First-principles data

[DFT-r2SCAN] PbTl5Si3 (No. 164): unit cell volume (72 atoms) = 1994 Å³